Simulation summary

Mg₃N₂ (trimagnesium dinitride) (space group No. 167) by r2SCAN meta-GGA => cell volume V (hexagonal axes) 358.7 Å³, number of formula units Z 6
Heusler ZrNi2Ga (space group Fm-3m) by HISS+SOC => cell volume V (16 atoms) 220.9 Å³
Si₃Sn (space group No. 225) by r2SCAN meta-GGA => cell volume V 286.7 Å³, number of atoms in the cell 16, volume per atom 17.92 Å³
Cd₂AsCl (space group No. 122) by PBEsol+D3 => cell volume V (16 atoms) 431.5 Å³
Sc₃GaN₄ (space group No. 47) by DFT (PBEsol) => cell volume V 86.13 Å³, number of formula units Z 1
L12 PuPd3 (space group Pm-3m) by r2SCAN meta-GGA => cell volume V (Z = 1) 68.65 Å³, volume per atom 17.16 Å³
CsRb2Cl3 (space group P-3m1) by r2SCAN meta-GGA => cell volume V 229.5 Å³, number of atoms in the cell 6
RePdP₆ (space group No. 12) by r2SCAN meta-GGA => cell volume V (32 atoms) 539.5 Å³
Al₃BSb₄ (space group No. 38) by DFT (PBEsol) => cell volume V (16 atoms) 419.1 Å³, volume per atom 26.19 Å³
K2Li2HfTe4 (space group C2/m) by SCAN => cell volume V 537.7 Å³, number of formula units Z 2
Ni₅Si₃ (space group No. 59) by r2SCAN meta-GGA => cell volume V 172.6 Å³, number of formula units Z 2
Sc₄ZrCd₅ (space group No. 123) by r2SCAN meta-GGA => cell volume V (Z = 1) 217.6 Å³
Ba₂PdCuSb₂ (space group No. 187) by DFT (PBEsol) => cell volume V 171.7 Å³, number of formula units Z 1
Ti₂AlSi₂Ge (space group No. 5) by DFT (PBEsol) => cell volume V 177.9 Å³, number of atoms in the cell 12
TaAs₂ (tantalum diarsenide) (space group No. 12) by DFT (PBEsol) => cell volume V 212.3 Å³, number of atoms in the cell 12, volume per atom 17.69 Å³
PdNiAu₂Sn₄ (space group No. 164) by MACE-MPA-0 (machine-learned potential) => cell volume V (8 atoms) 170.3 Å³
RuO₄ (ruthenium tetraoxide) (space group No. 217) by r2SCAN+rVV10 => cell volume V (Z = 2) 164.2 Å³
Ni₃AgSn₃ (space group No. 8) by DFT (PBEsol) => cell volume V (14 atoms) 235.7 Å³, volume per atom 16.83 Å³
CsKNpO4 (space group I4mm) by r2SCAN meta-GGA => cell volume V (14 atoms) 273.4 Å³, volume per atom 19.53 Å³
SrNi₃(CO₃)₄ (space group No. 155) by r2SCAN+U => cell volume V (hexagonal axes) 617.4 Å³, number of formula units Z 3
WS3 (space group Cmce) by DFT (PBE) => cell volume V 918.3 Å³, number of atoms in the cell 32, volume per atom 28.70 Å³
Tl₂CuFeGa₂Te₆ (space group No. 115) by r2SCAN+rVV10 => cell volume V 355.4 Å³, number of atoms in the cell 12, volume per atom 29.62 Å³
CsGd₂Ag₃Se₅ (space group No. 63) by PBE+U => cell volume V (Z = 4) 1208 Å³, volume per atom 27.45 Å³
ZrAg₅ (space group No. 65) by EAM (force field) => cell volume V (Z = 2) 214.9 Å³
HfBr3 (space group P63/mcm) by rVV10 => cell volume V 243.4 Å³, number of formula units Z 2
Sr2ZnP2 (space group Pmmn) by r2SCAN meta-GGA => cell volume V 252.7 Å³, number of formula units Z 2, volume per atom 25.27 Å³
Sr2InAu3Sn4 (space group P-4m2) by DFT (PBEsol) => cell volume V (Z = 1) 251.6 Å³
chromium(III) vanadate-III by DFT (PBEsol) => cell volume V (Z = 4) 272.9 Å³, volume per atom 11.37 Å³
YFe₂Al₂ (space group No. 139) by MACE-MPA-0 (machine-learned potential) => cell volume V (10 atoms) 166.1 Å³, volume per atom 16.61 Å³
KCuH₃ (space group No. 194) by r2SCAN meta-GGA => cell volume V (Z = 2) 128.2 Å³
NaMnGe₂O₆ (space group No. 15) by r2SCAN+U+rVV10 => cell volume V 457.2 Å³, number of formula units Z 4, volume per atom 11.43 Å³
KLi₂AcBi₂ (space group No. 164) by DFT (PBEsol) => cell volume V (Z = 1) 185.5 Å³